Calculated properties

| crystal | space group | functional | result |
|---|---|---|---|
| Ba2TiNbTe6 | P-3m1 | PBEsol | conventional cell volume (10 atoms) 307.9 Å³ |
| Cd2Si2PAs3 | C2 | LDA | volume of the conventional unit cell 360.3 Å³; number of formula units Z 2 |
| YZr5Zn6 | Immm | r²SCAN | volume of the conventional unit cell 454.5 Å³; number of atoms in the cell 24 |
| Cs2SnI6 | Fm-3m | PET-OMat-S (machine-learned potential) | unit cell volume (36 atoms) 1754 Å³ |
| CdZn3Se2Te2 | Cmm2 | PET-OMAD-S (machine-learned potential) | conventional cell volume (16 atoms) 424.9 Å³; volume per atom 26.55 Å³ |
| InAlGa3Sb5 | Pm | PBEsol | volume of the unit cell 599.6 Å³; number of atoms in the cell 20 |
| Cu2Sn2O5 | P1 | r2SCAN+rVV10 | volume of the unit cell (72 atoms) 830.2 Å³; volume per atom 11.53 Å³ |
| Zr2Ti2BiSb | I4mm | r²SCAN | cell volume V 254.1 Å³; number of formula units Z 2 |